DFT results

According to r²SCAN+rVV10, Tl2O (R-3m) has a mean electron effective mass of 0.18 m_e. According to DFT (r2SCAN), Ca2PtRhO6 (C2/m) has a mean electron effective mass of 14.00 m_e. According to DFT (r2SCAN), C2 Li1 N4 Sc1 (Pbcn) has a mean electron effective mass of 2.10 m_e. At the DFT (r2SCAN) level, CaPbAl2O5 (Cm) shows a mean electron effective mass of 0.45 m_e. According to r²SCAN+U, the actinium protactinium molybdenum oxide AcPaMo$_{2}$O$_{8}$ (I-4) has a mean electron effective mass of 5.50 m_e. At the r²SCAN+rVV10 level, Br2 Cs1 La1 Te1 (Cmcm) shows a mean electron effective mass of 0.44 m_e. At the DFT (r2SCAN) level, the cadmium zinc tin oxide CdZn$_{3}$SnO$_{6}$ (R3m) (remark: doubtful: the gap is so narrow that the bands may be inverted) shows a mean electron effective mass of 0.11 m_e. At the DFT (r2SCAN) level, CsAgTiF6 (P312) shows a mean electron effective mass of 27.00 m_e. According to DFT (LDA), K2CsSbO4 (I-4) has a mean electron effective mass of 0.45 m_e. According to AK13, Al3 As3 Bi1 In1 (Amm2) has a mean electron effective mass of 0.14 m_e. At the DFT (PBEsol) level, the gold aluminum sulfide AuAlS$_{2}$ (P3m1) shows a mean electron effective mass of 0.31 m_e. At the r²SCAN+U level, the barium vanadium molybdenum oxide BaVMoO$_{6}$ (C2) shows a mean electron effective mass of 6.00 m_e. According to HSE06+D3(BJ), C4H10N2O4 (P21/c) (remark: doubtful) has a mean electron effective mass of 4.09 m_e. According to r²SCAN+rVV10, ZnN2F2 (P-3m1) has a mean electron effective mass of 0.80 m_e. At the WC level, the barium calcium scandium oxide BaCa$_{2}$Sc$_{4}$O$_{9}$ (R-3m) shows a mean electron effective mass of 0.61 m_e. At the DFT (r2SCAN) level, SrPb2CdF8 (Pmmm) shows a mean electron effective mass of 0.57 m_e. At the r²SCAN+rVV10 level, Cl1 La1 O7 Pb6 (C2/m) shows a mean electron effective mass of 0.66 m_e. At the r²SCAN+rVV10 level, Ge1 K1 Rb1 S2 Se1 (C2/m) shows a mean electron effective mass of 0.99 m_e. According to r²SCAN+D4, Ag1 Al1 Se1 Te1 (I2$_{1}$2$_{1}$2$_{1}$) has a mean electron effective mass of 0.16 m_e. At the r²SCAN+rVV10 level, C$_{11}$H$_{11}$BrO$_{2}$S (Cc) shows a mean electron effective mass of 4.90 m_e. At the r²SCAN+rVV10 level, As1 Cl6 Cs1 Ge1 (P312) shows a mean electron effective mass of 1.30 m_e. According to DFT (r2SCAN), YCrPoO6 (P-31c) has a mean electron effective mass of 7.00 m_e. At the OFR2 level, C$_{6}$H$_{8}$N$_{2}$O$_{2}$ (P2$_{1}$/c) (at 2 GPa) shows a mean electron effective mass of 2.38 m_e. At the vdW-DF3-opt1 level, ordered Cs$_{0.25}$K$_{0.25}$Rb$_{0.5}$MgSb (I4mm) shows a mean electron effective mass of 0.28 m_e. According to r²SCAN+rVV10, the barium thulium selenide BaTm$_{2}$Se$_{4}$ (Pnma) has a mean electron effective mass of 0.45 m_e. At the r²SCAN+U level, the barium cobalt vanadium oxide BaCoV$_{2}$O$_{8}$ (P-3) shows a mean electron effective mass of 14.00 m_e. According to r²SCAN+rVV10, Po1 Rb1 (Pbam) has a mean electron effective mass of 0.64 m_e. According to DFT (PBEsol), trirutile-type magnesium ditantalate (+3% uniaxial deformation along [110], cell otherwise fixed) has a mean electron effective mass of 1.55 m_e. At the SG4 level, germylpotassium (KGeH$_{3}$) (P2$_{1}$/m) shows a mean electron effective mass of 0.79 m_e. At the r²SCAN+rVV10 level, the potassium thallium neptunium sulfide K$_{3}$TlNp$_{2}$S$_{6}$ (C2/m) shows a mean electron effective mass of 36.00 m_e. According to DFT (PBEsol), ScSbO4 (Cmmm) has a mean electron effective mass of 0.34 m_e. According to DFT (r2SCAN), Ba2BiBr (R-3m) has a mean electron effective mass of 0.42 m_e.